{"formula": "Ag2PdAlF6", "sg": "P-1", "xc": "r2SCAN", "F 2p electron count per atom (filled states)": 5.7, "occupied F 2p band center relative to the valence band maximum [eV]": -4.95}